DFT results

When K2YNpS4 in P2/m is calculated with r2SCAN+rVV10, the cohesive energy E_c is 4.97 eV atom⁻¹ and the mass density is 4.21 g/cm3.

When I4NaNp in C2/m is calculated with r2SCAN+rVV10, the cohesive energy E_c is 3.38 eV atom⁻¹, the mass density is 5.20 g/cm3 and the formation energy per atom including spin-orbit coupling is -1.346 eV atom⁻¹.

We ran r2SCAN+rVV10 on ClGaHg in P-1 and found that its cohesive energy E_c is 2.20 eV atom⁻¹, its mass density is 6.28 g/cm3 and its formation energy per atom including spin-orbit coupling is -0.513 eV atom⁻¹.

When KBaAmO4 in I4mm is calculated with DFT-r2SCAN, the cohesive energy E_c is 4.99 eV atom⁻¹, the mass density is 6.48 g/cm3 and the formation energy per atom including spin-orbit coupling is -2.712 eV atom⁻¹.

When CeCrGe3 in P63/mmc is calculated with DFT-r2SCAN, the cohesive energy E_c is 4.28 eV atom⁻¹ and the mass density is 7.09 g/cm3.

We ran DFT-r2SCAN on ordered Na0.5Li1.5NpSe3 in C2/m and found that its cohesive energy E_c is 4.00 eV atom⁻¹, its mass density is 5.81 g/cm3 and its formation energy per atom including spin-orbit coupling is -1.524 eV atom⁻¹.

We ran r2SCAN+rVV10 on Ba2Rh2Zn in R-3m and found that its cohesive energy E_c is 3.85 eV atom⁻¹ and its mass density is 5.60 g/cm3.